{"formula": "Cr₈MnAg₃S₁₆", "sg": "R3m, #160", "xc": "r2SCAN", "remark": "metallic, and in good metals electrons carry most of the heat", "B/G": 3.57, "P-wave velocity VP [km s⁻¹]": 5.37, "transverse sound velocity [km s⁻¹]": 2.43, "vm [km s⁻¹]": 2.73, "Debye temperature [K]": 307, "κL,min [W m-1 K-1]": 0.81}
{"formula": "Pd₄NbTi", "sg": "Pmmm, #47", "xc": "r2SCAN", "reflectance at 450 nm [%]": 52, "reflectance at 550 nm [%]": 49, "reflectance at 633 nm [%]": 51, "reflectance at 650 nm [%]": 52}
{"formula": "MgBa₂Sb₂", "sg": "Cmc2₁, #36", "xc": "r²SCAN+rVV10 and r²SCAN", "elastic constant C11 [GPa]": 67.8, "elastic constant C12 [GPa]": 21.7, "elastic constant C13 [GPa]": 23.5, "elastic constant C22 [GPa]": 51.6, "elastic constant C23 [GPa]": 23.4, "elastic constant C33 [GPa]": 41.5}
{"formula": "cobalt(III) phosphate", "sg": "C2/m, #12", "xc": "rVV10", "volume [Å^3/atom]": 9.7}
{"formula": "CaIn2F8", "sg": "C2/m", "case": "holes", "xc": "HSE06 with spin–orbit coupling", "remark": "The holes are so heavy that they may hop rather than move in bands, which the calculation assumes", "maximum S²σ/τ at 300 K [×10¹⁰ W/(m K² s)]": 13, "maximum S²σ/τ at 600 K [×10¹⁰ W/(m K² s)]": 13, "maximum S²σ/τ at 900 K [×10¹⁰ W/(m K² s)]": 12}
{"formula": "silver pyrotungstate", "sg": "P1̄, #2", "case": "Ag interstitial, at the chemical potentials of the host's decomposition phases", "xc": "r²SCAN with HSE06 band edges", "remark": "further charges may be stable", "ΔEf(q = +1) with the Fermi energy at the VBM [eV]": -0.52, "ΔEf(q = -1) with the Fermi energy at the VBM [eV]": 5.76}
{"formula": "LiGaCr4O8", "sg": "F-43m", "xc": "r2SCAN", "average spin moment per Cr atom including induced moments [μB]": 2.91}
{"formula": "Yb2Tl", "sg": "Pnma", "xc": "r2SCAN", "elastic constant C44 [GPa]": 25.6, "elastic constant C55 [GPa]": 17.1, "elastic constant C66 [GPa]": 24.3}